r2SCAN+rVV10 with HSE06 band edges run on rhombohedral germanium telluride, tellurium self-interstitial, at the defect's most favorable μ limit finished: formation energy with Fermi level at valence band top (charge 0) = 2.92 eV, formation energy with Fermi level at valence band top (charge -1) = 4.04 eV
r2SCAN+rVV10 with HSE06 band edges run on Tl2HfSe3 [P21/m, No. 11], arsenic dopant on a selenium site, 2e site at (0.69, 0.25, 0.01), most favorable growth conditions for the defect finished: formation energy with Fermi level at valence band top (charge 0) = 0.69 eV, formation energy with Fermi level at valence band top (charge -1) = 0.70 eV
r2SCAN with HSE06 band edges run on AcSF [P4/nmm, No. 129], hydrogen interstitial, at the defect's most favorable μ limit finished: formation energy with Fermi level at valence band top (charge +1) = -0.33 eV, formation energy with Fermi level at valence band top (charge -1) = 4.88 eV
r2SCAN with HSE06 band edges run on Ba3(VO)2(PO4)4 [P-1, No. 2], tungsten dopant on a vanadium site, host decomposition products as atomic reservoirs (remark: further charges may be stable) finished: formation energy with Fermi level at valence band top (charge +1) = -1.92 eV
r2SCAN with HSE06 band edges run on valentinite (antimony trioxide), fluorine dopant on an oxygen site, growth environment most conducive to this defect, lattice site 4c (0.25, 0.25, 0.02) finished: formation energy with Fermi level at valence band top (charge +1) = -1.70 eV, formation energy with Fermi level at valence band top (charge -1) = 3.36 eV
r2SCAN with HSE06 band edges run on calcium silicon nitride (CaSiN2) [Pbca, No. 61], lanthanum dopant on a calcium site, growth environment most conducive to this defect, lattice site 8c (0.15, 0.23, 0.19) (remark: further charges may be stable) finished: formation energy with Fermi level at valence band top (charge +1) = -2.13 eV, formation energy with Fermi level at valence band top (charge -1) = 6.38 eV
r2SCAN with HSE06 band edges run on ZnWN2 [P63/mmc], N vacancy, in equilibrium with the phases into which the crystal would decompose finished: formation energy with Fermi level at valence band top (charge +1) = 1.96 eV, formation energy with Fermi level at valence band top (charge 0) = 2.27 eV, formation energy with Fermi level at valence band top (charge -1) = 2.74 eV, formation energy with Fermi level at valence band top (charge -2) = 3.60 eV, formation energy with Fermi level at valence band top (charge -3) = 4.59 eV
r2SCAN with HSE06 band edges run on Lu3ScO6 [R-3, No. 148], scandium self-interstitial, at the defect's most favorable μ limit finished: formation energy with Fermi level at valence band top (charge +3) = -9.52 eV, formation energy with Fermi level at valence band top (charge +2) = -5.61 eV, formation energy with Fermi level at valence band top (charge 0) = 4.13 eV, formation energy with Fermi level at valence band top (charge -1) = 9.92 eV, formation energy with Fermi level at valence band top (charge -2) = 16.35 eV
r2SCAN with HSE06 band edges run on orthorhombic distrontium silicide, nickel dopant on a strontium site, growth environment most conducive to this defect, lattice site 4c (0.15, 0.25, 0.58) (remark: further charges may be stable) finished: formation energy with Fermi level at valence band top (charge +2) = 1.65 eV, formation energy with Fermi level at valence band top (charge +1) = 2.09 eV, formation energy with Fermi level at valence band top (charge 0) = 2.43 eV, formation energy with Fermi level at valence band top (charge -1) = 2.95 eV, formation energy with Fermi level at valence band top (charge -2) = 3.84 eV
r2SCAN+rVV10 with HSE06 band edges run on Sr2Ge2Se5 [P21/c], S on Se's site, site 4e at 0.32 0.51 0.29, in the growth that favours it most (remark: further charges may be stable) finished: formation energy with Fermi level at valence band top (charge 0) = 0.00 eV, formation energy with Fermi level at valence band top (charge -1) = 2.46 eV, formation energy with Fermi level at valence band top (charge -2) = 4.82 eV, formation energy with Fermi level at valence band top (charge -3) = 7.24 eV
r2SCAN with HSE06 band edges run on BaSrAg2Te2F2 [P4mm, No. 99], barium vacancy, at the defect's most favorable μ limit (remark: further charges may be stable) finished: formation energy with Fermi level at valence band top (charge -2) = 2.14 eV
r2SCAN with HSE06 band edges run on NaLiB2N2H10 [P-1, No. 2], sulfur dopant on a nitrogen site, 2i site at (0.11, 0.76, 0.14), in equilibrium with the host's decomposition products finished: formation energy with Fermi level at valence band top (charge 0) = 4.29 eV, formation energy with Fermi level at valence band top (charge -1) = 7.43 eV
r2SCAN with HSE06 band edges run on Cd(HF)(AsF6)2 [P21/c, No. 14], hydrogen vacancy, at the defect's most favorable μ limit finished: formation energy with Fermi level at valence band top (charge +1) = 1.57 eV, formation energy with Fermi level at valence band top (charge 0) = 1.62 eV, formation energy with Fermi level at valence band top (charge -1) = 5.02 eV
r2SCAN with HSE06 band edges run on La3ONS2 [C2/m, No. 12], fluorine dopant on an oxygen site, at the defect's most favorable μ limit (remark: further charges may be stable) finished: formation energy with Fermi level at valence band top (charge +1) = -2.52 eV
r2SCAN with HSE06 band edges run on Sc4In2O9 [P-3c1, No. 165], fluorine dopant on an oxygen site, 6f (0.31, 0, 0.25), growth limit minimizing the defect's ΔH_f finished: formation energy with Fermi level at valence band top (charge +1) = -2.83 eV, formation energy with Fermi level at valence band top (charge -1) = 6.88 eV
r2SCAN with HSE06 band edges run on Ga3AlN4 [Pm, No. 6], carbon dopant on a nitrogen site, 1a site (0.88, 0, 0.67), most favorable growth conditions for the defect finished: formation energy with Fermi level at valence band top (charge +3) = 2.58 eV, formation energy with Fermi level at valence band top (charge +2) = 2.84 eV, formation energy with Fermi level at valence band top (charge 0) = 2.58 eV, formation energy with Fermi level at valence band top (charge -1) = 3.82 eV
r2SCAN with HSE06 band edges run on BaHf(BO3)2 [R-3c, No. 167], beryllium dopant on a boron site, at the defect's most favorable μ limit (remark: further charges may be stable) finished: formation energy with Fermi level at valence band top (charge +2) = 1.18 eV, formation energy with Fermi level at valence band top (charge +1) = 1.67 eV, formation energy with Fermi level at valence band top (charge 0) = 2.07 eV, formation energy with Fermi level at valence band top (charge -1) = 3.42 eV
r2SCAN with HSE06 band edges run on Mg2InPN4 [Pmn21], N vacancy, site 4b at 0.21 0.82 0.1, in equilibrium with the phases into which the crystal would decompose finished: formation energy with Fermi level at valence band top (charge +3) = -0.18 eV, formation energy with Fermi level at valence band top (charge +2) = 0.24 eV, formation energy with Fermi level at valence band top (charge +1) = 0.78 eV, formation energy with Fermi level at valence band top (charge 0) = 3.17 eV, formation energy with Fermi level at valence band top (charge -1) = 6.18 eV
r2SCAN+rVV10 with HSE06 band edges run on CaLaAgTe3 [P21/m, No. 11], silver-on-calcium antisite defect, at the defect's most favorable μ limit (remark: further charges may be stable) finished: formation energy with Fermi level at valence band top (charge 0) = 1.14 eV, formation energy with Fermi level at valence band top (charge -1) = 1.24 eV
r2SCAN+rVV10 with HSE06 band edges run on CdIn4P4Se [R3m, No. 160], cadmium-on-indium antisite defect, 3a site (0, 0, 0.59), most favorable growth conditions for the defect finished: formation energy with Fermi level at valence band top (charge 0) = 0.74 eV, formation energy with Fermi level at valence band top (charge -1) = 0.80 eV
r2SCAN with HSE06 band edges run on CdZnSi2P4 [I-4], Li on Cd's site, in the growth that favours it most finished: formation energy with Fermi level at valence band top (charge 0) = 1.35 eV, formation energy with Fermi level at valence band top (charge -1) = 1.39 eV
r2SCAN with HSE06 band edges run on RbDyO2 [R-3m, No. 166], magnesium dopant on a dysprosium site, at the defect's most favorable μ limit finished: formation energy with Fermi level at valence band top (charge +1) = 1.37 eV, formation energy with Fermi level at valence band top (charge 0) = 1.78 eV, formation energy with Fermi level at valence band top (charge -1) = 2.96 eV
r2SCAN with HSE06 band edges run on LaInS3 [Pnma, No. 62], sulfur-on-indium antisite defect, at the defect's most favorable μ limit (remark: further charges may be stable) finished: formation energy with Fermi level at valence band top (charge +3) = 1.05 eV, formation energy with Fermi level at valence band top (charge +2) = 0.46 eV, formation energy with Fermi level at valence band top (charge +1) = 0.64 eV
r2SCAN with HSE06 band edges run on δ′-SrSiO3 [P21/c], N on O's site, site 4e at 0.32 0.06 0.54, in the growth that favours it most finished: formation energy with Fermi level at valence band top (charge +3) = -0.31 eV, formation energy with Fermi level at valence band top (charge +2) = 0.45 eV, formation energy with Fermi level at valence band top (charge 0) = 2.27 eV, formation energy with Fermi level at valence band top (charge -1) = 4.50 eV
r2SCAN with HSE06 band edges run on La2MgO4 [I4/mmm], O vacancy, site 4e at 0 0 0.18, in the growth that favours it most (remark: further charges may be stable; The perfect crystal gains by a distortion that a defect or a carrier set off in another calculation, so it is probably unstable at 0 K, and these numbers are for the undistorted form) finished: formation energy with Fermi level at valence band top (charge +2) = -6.49 eV
r2SCAN with HSE06 band edges run on Pr2MoB2O9 [P-1, No. 2], hydrogen interstitial, at the defect's most favorable μ limit (remark: further charges may be stable) finished: formation energy with Fermi level at valence band top (charge +1) = -2.23 eV, formation energy with Fermi level at valence band top (charge 0) = 1.70 eV, formation energy with Fermi level at valence band top (charge -1) = 5.58 eV
r2SCAN+rVV10 with HSE06 band edges run on titanium disulfide (TiS2) [R-3m, No. 166], titanium vacancy, at the defect's most favorable μ limit (remark: further charges may be stable) finished: formation energy with Fermi level at valence band top (charge +2) = 2.28 eV, formation energy with Fermi level at valence band top (charge +1) = 2.88 eV, formation energy with Fermi level at valence band top (charge 0) = 2.40 eV, formation energy with Fermi level at valence band top (charge -1) = 3.24 eV, formation energy with Fermi level at valence band top (charge -2) = 3.26 eV, formation energy with Fermi level at valence band top (charge -4) = 4.37 eV
r2SCAN with HSE06 band edges run on Ag3BiO3 [I41, No. 80], nitrogen dopant on an oxygen site, Wyckoff site 8b, x = 0.04, y = 0.91, z = 0.66, at equilibrium with the host's decomposition phases finished: formation energy with Fermi level at valence band top (charge +1) = 4.20 eV, formation energy with Fermi level at valence band top (charge 0) = 4.20 eV, formation energy with Fermi level at valence band top (charge -1) = 5.29 eV
r2SCAN with HSE06 band edges run on YP5 [P21/m], Se on P's site, site 4f at 0.29 0.53 0.4, in the growth that favours it most (remark: further charges may be stable) finished: formation energy with Fermi level at valence band top (charge +1) = 0.58 eV, formation energy with Fermi level at valence band top (charge 0) = 1.25 eV
r2SCAN+rVV10 with HSE06 band edges run on Y2MgSe4 spinel, fluorine dopant on a selenium site, at the defect's most favorable μ limit finished: formation energy with Fermi level at valence band top (charge +1) = -0.75 eV, formation energy with Fermi level at valence band top (charge 0) = 1.38 eV
r2SCAN with HSE06 band edges run on Li5La5Si4N12 [P-4b2, No. 117], lanthanum vacancy, 2d (0, 0.5, 0.5), growth limit minimizing the defect's ΔH_f finished: formation energy with Fermi level at valence band top (charge -2) = 8.20 eV, formation energy with Fermi level at valence band top (charge -3) = 9.47 eV
r2SCAN with HSE06 band edges run on ZnBe2S3 [Fdd2, No. 43], lithium dopant on a beryllium site, 8a site (0, 0, 0.5), most favorable growth conditions for the defect (remark: further charges may be stable) finished: formation energy with Fermi level at valence band top (charge +1) = 1.52 eV, formation energy with Fermi level at valence band top (charge 0) = 1.33 eV, formation energy with Fermi level at valence band top (charge -1) = 1.79 eV